Calculations on tetragonal TaNbCrFe (space group P4mm, no. 99) with r²SCAN yield a B$_{0}$ of 195 GPa. Calculations on YAuGa (space group P63/mmc) with HSE06 yield a B$_{0}$ of 92 GPa. With r²SCAN, we obtain for tetragonal Ca$_{2}$IrPt$_{3}$Al$_{4}$ (space group P-4m2, no. 115) a B$_{0}$ of 121 GPa. With r²SCAN+rVV10, we obtain for monoclinic GeNTe (space group C2/m, no. 12) a B$_{0}$ of 17 GPa. Calculations on monoclinic YSc$_{2}$InN$_{4}$ (space group Cm, no. 8) with PET-OMat-S (machine-learned potential) yield a B$_{0}$ of 167 GPa. Calculations on monoclinic ordered In$_{0.75}$Ga$_{0.25}$P$_{0.5}$Sb$_{0.5}$ (space group C2/m, no. 12) with HSE06 yield a B$_{0}$ of 61 GPa. With r²SCAN, we obtain for orthorhombic Sc$_{2}$AlB$_{6}$ (space group Pbam, no. 55) a B$_{0}$ of 197 GPa. Calculations on B1 NaCl with RPBE yield a B$_{0}$ of 20 GPa. Measurements on it find a bulk modulus of 24 GPa (300 K). Calculations on SrY2Ag3 (space group P4/mmm) with r²SCAN yield a B$_{0}$ of 54 GPa. With r²SCAN, we obtain for hexagonal YMg$_{3}$N$_{3}$ (space group P6$_{3}$/mmc, no. 194) a B$_{0}$ of 130 GPa. Calculations on tetragonal Sc$_{4}$TiN$_{4}$ (space group I4/m, no. 87) with r²SCAN yield a B$_{0}$ of 178 GPa. Calculations on full-Heusler Ru$_{2}$VSi with r²SCAN yield a B$_{0}$ of 274 GPa. Calculations on ScCoB2 (space group Pnma) with r²SCAN yield a B$_{0}$ of 202 GPa. With r²SCAN, we obtain for hexagonal BaCuO$_{2}$ (space group P6$_{3}$/mmc, no. 194) a B$_{0}$ of 53 GPa. Measurements on BaCuO2 (Im-3m) find a bulk modulus of 114 GPa. Calculations on monoclinic CuAl$_{2}$Cl$_{8}$ (space group P2$_{1}$/c, no. 14) with r²SCAN+rVV10 yield a B$_{0}$ of 11 GPa. With r²SCAN+U, we obtain for CuCoGaO4 (space group Imma) a B$_{0}$ of 191 GPa.